formula; symmetry; theory; result
D019 Mg0.25Cd0.75; -; DFT-r2SCAN; volume of the conventional unit cell (8 atoms) 168.2 Å³
orthorhombic CoNiO4; Amm2; DFT (LDA); "volume of the conventional unit cell (Z = 2) 101.6 Å³; volume per atom 8.469 Å³"
tetragonal Ga2SiTe; I-42d; r2SCAN+rVV10; "volume of the conventional unit cell 407.8 Å³; number of atoms in the cell 16"
tetragonal Ta2W9As; P4/nmm; DFT-PBEsol; "volume of the conventional unit cell 382.6 Å³; number of atoms in the cell 24"
tetragonal WMnAs; P4/nmm; MACE-MPA-0 (machine-learned potential); "volume of the conventional unit cell 85.22 Å³; number of atoms in the cell 6"
tetragonal PdGa6; P4/mmm; DFT-PBEsol; "volume of the conventional unit cell (Z = 1) 123.4 Å³; volume per atom 17.63 Å³"
orthorhombic La4ZnPdN4; Cmmm; DFT-PBEsol; volume of the conventional unit cell (20 atoms) 348.7 Å³
half-Heusler LuNiSb; -; DFT-r2SCAN; volume of the conventional unit cell (12 atoms) 242.2 Å³
monoclinic ordered Ta0.5Nb0.5N; C2; DFT-PBE; volume of the conventional unit cell (24 atoms) 262.6 Å³
hexagonal BaAg2; P6/mmm; SOGGA; "volume of the conventional unit cell 83.33 Å³; number of atoms in the cell 3"
tetragonal Hf4AgCu; P4/mmm; SevenNet-0 (machine-learned potential); "volume of the conventional unit cell (Z = 1) 119.1 Å³; volume per atom 19.84 Å³"
Al2CS; R-3m; DFT-r2SCAN; volume of the conventional unit cell (hexagonal axes, 24 atoms) 381.1 Å³
tetragonal ordered PbZr0.5Ti0.5O3; I4/m; PBE+U; volume of the conventional unit cell (20 atoms) 269.6 Å³
PtP2H2; P-3m1; r2SCAN+rVV10; volume of the conventional unit cell (5 atoms) 67.55 Å³
rhombohedral K2TlAsCl6; R3; MS-PBEl; "volume of the conventional unit cell (hexagonal axes) 1012 Å³; number of formula units Z 3"
Zn2SeTe; R3m; PBE+D3(BJ); volume of the conventional unit cell (hexagonal axes, 12 atoms) 303.5 Å³